Simulation summary

Ag₅CaMg (I4̄m2) by PET-OMAD-S (machine-learned potential) => unit cell volume 267.6 Å³, number of atoms in the cell 14, volume per atom 19.11 Å³
S₆W₂Zr (C2/m) by HSE06+D3(BJ) => cell volume 332.6 Å³, number of formula units Z 2, volume per atom 18.48 Å³
NaAg2 (Fd-3m) by PBEsol => conventional cell volume 483.3 Å³, number of atoms in the cell 24
Ge₂TaTi₂Zr (P4mm) by PET-OMat-S (machine-learned potential) => cell volume 103.5 Å³, number of formula units Z 1
BCo₂ (I4/mcm) by PBE (remark: doubtful) => conventional cell volume (12 atoms) 105.3 Å³
CaLaAgFeO6 (Pc) by r2SCAN+U => unit cell volume (20 atoms) 256.0 Å³
Ca₂Cu₃NiSi₄ (P4̄m2) by r2SCAN => conventional cell volume 157.9 Å³, number of atoms in the cell 10
Ga₃In₂P₄Sb (R3m) by BEEF-vdW => volume of the unit cell (hexagonal axes, 30 atoms) 755.6 Å³, volume per atom 25.19 Å³
CaP₃ (C2/m) by PET-OMat-S (machine-learned potential) => unit-cell volume 331.1 Å³, number of atoms in the cell 16, volume per atom 20.70 Å³
zinc-blende TeZn by r2SCAN => unit cell volume (8 atoms) 228.7 Å³
Br₆RbV₂ (C2/m) by r2SCAN+U+rVV10 => unit-cell volume (Z = 2) 585.7 Å³
Hf₂O₇PbZr (P2₁/m) by SevenNet-l3i5+D3(BJ) (machine-learned potential) => conventional cell volume 323.5 Å³, number of formula units Z 2
PtSiS3 (C2/m) by rVV10 => unit cell volume 427.5 Å³, number of formula units Z 4
FeO₃V (R3̄) by r2SCAN+U => unit cell volume (hexagonal axes) 304.2 Å³, number of atoms in the cell 30
BiRhSbO6 (P-31c) by r2SCAN => unit cell volume 235.1 Å³, number of formula units Z 2
As₃Ga₇InP₅ (Cm) by PBE => conventional cell volume 722.1 Å³, number of formula units Z 2, volume per atom 22.56 Å³
Ge₅SiSn₂ (P3m1) by SevenNet-l3i5 (machine-learned potential) => volume of the conventional unit cell (8 atoms) 209.9 Å³
AlIn₄P₃Sb₂ (Cm) by PBEsol => volume of the conventional unit cell 550.7 Å³, number of atoms in the cell 20
Mn2Fe2Ge (I4/mmm) by r2SCAN => cell volume 128.6 Å³, number of formula units Z 2
CuS₂Y (P2₁2₁2₁) by r2SCAN => unit cell volume (Z = 4) 342.2 Å³
Ag₂CuIn₄ (C2/m) by r2SCAN => cell volume V 295.7 Å³, number of atoms in the cell 14
Hf₂S (P6₃/mmc) by r2SCAN => cell volume (6 atoms) 116.3 Å³
Ba₂NiO₆W (Fm3̄m) by PBEsol => unit-cell volume 516.6 Å³, number of atoms in the cell 40
CuDy₃S₇Sn (P6₃) by r2SCAN => unit-cell volume 510.0 Å³, number of atoms in the cell 24